Task: estimate the SevenNet-0 (machine-learned potential) result for MgNi2O3 [P-3m1].
Answer: cell volume (Z = 1) 56.92 Å³

Task: estimate the optB88-vdW result for NiAgIr6 [P4/mmm].
Answer: cell volume 116.9 Å³ and number of atoms in the cell 8

Task: estimate the vdW-DF-cx result for Y2Sb [P4/nmm].
Answer: cell volume 165.0 Å³ and number of formula units Z 2

Task: estimate the PBE result for rhenium tetraboride [P63/mmc].
Answer: cell volume (Z = 2) 80.80 Å³ and volume per atom 8.080 Å³

Q: What does AM05 give for Ti8Fe2ZnCd [I4/mmm]?
A: The cell volume is 365.0 Å³ and the number of formula units Z is 2.

Task: estimate the r2SCAN result for RuPd3In4 [P4/mmm].
Answer: cell volume 137.2 Å³, number of formula units Z 1 and volume per atom 17.15 Å³

Q: What does PBEsol give for WMo2Cr [P4mm]?
A: The cell volume (Z = 1) is 57.71 Å³ and the volume per atom is 14.43 Å³.

Task: estimate the PBE result for HfNiGe [F-43m].
Answer: cell volume 202.7 Å³ and number of atoms in the cell 12

Task: estimate the PBE result for CaMg4Sc [P-6m2].
Answer: cell volume 308.3 Å³ and number of atoms in the cell 12

Q: What does LDA give for MgSiN2 [P3m1]?
A: The cell volume is 42.76 Å³ and the number of atoms in the cell is 4.

Q: What does PBEsol give for zinc silicon nitride [P3m1]?
A: The cell volume is 41.80 Å³ and the number of formula units Z is 1.

Task: estimate the r2SCAN result for InGa5P3As3 [P3m1].
Answer: cell volume 270.5 Å³ and number of atoms in the cell 12

Task: estimate the PBE+D3(BJ) result for vanadium(II) bromide [P-3m1] (remark: not the ground state).
Answer: cell volume (3 atoms) 74.57 Å³

Task: estimate the r2SCAN result for ordered Cu2Zn0.5Cd0.5GeSSe3 [Cm].
Answer: cell volume 690.9 Å³, number of atoms in the cell 32 and volume per atom 21.59 Å³

Q: What does MACE-MPA-0 (machine-learned potential) give for Sc2ZrNbGe2 [P-4m2]?
A: The cell volume is 118.9 Å³ and the number of formula units Z is 1.

Task: estimate the r2SCAN result for SrYAgS3 [P21/m].
Answer: cell volume (Z = 2) 285.1 Å³

Task: estimate the r2SCAN result for HfPt5 [Cmmm].
Answer: cell volume 190.4 Å³, number of atoms in the cell 12 and volume per atom 15.87 Å³

Q: What does RPBE give for Na2Ta4O11 [R-3c]?
A: The cell volume (hexagonal axes, 102 atoms) is 1284 Å³.

Q: What does SevenNet-l3i5 (machine-learned potential) give for Cu2SnSiO4 [P-3m1]?
A: The cell volume (8 atoms) is 99.62 Å³.

Task: estimate the rVV10 result for Hf3ZrSe8 [P-3m1].
Answer: cell volume 310.3 Å³ and number of formula units Z 1

Task: estimate the r2SCAN+rVV10 result for NaPb2SbS4 [Fmm2].
Answer: cell volume 808.6 Å³ and number of formula units Z 4

Task: estimate the HSEsol result for BaCd17Zn18Se36 [I-42m].
Answer: cell volume (Z = 2) 3650 Å³

Q: What does r2SCAN give for Mg14CrGa [P-6m2]?
A: The cell volume is 343.0 Å³ and the number of atoms in the cell is 16.

Q: What does r2SCAN+rVV10 give for RbAg3Se2 [C2/m]?
A: The cell volume (Z = 4) is 584.9 Å³.